Y-Ni-Cu compound YNiCu (space group No. 51) | PBEsol | cell volume (Z = 2) 103.2 Å³